Calculated properties

When the (010) surface of Al5 Sr1 Zn2 (space group Immm) (7.3 Å slab) is calculated with DFT (r2SCAN) (remark: doubtful), the density of states within about 0.2 eV of the Fermi level is 0.469 states/eV per atom.
When Ag2 Al1 Cu1 (space group Imm2) is calculated with MS-PBEl, the density of states within about 0.2 eV of the Fermi level is 0.276 states/eV per atom and the mean Fermi velocity is 10.51 10⁵ m/s.
We ran hybrid DFT (HSE06) on Al1 Ca1 Ga2 (space group Cmcm) and found that its density of states within about 0.2 eV of the Fermi level is 0.260 states/eV per atom.
We ran rSCAN on C2 Ga1 Nb4 P1 (space group P-6m2) (under an applied pressure of 1.5 GPa) and found that its density of states within about 0.2 eV of the Fermi level is 0.357 states/eV per atom.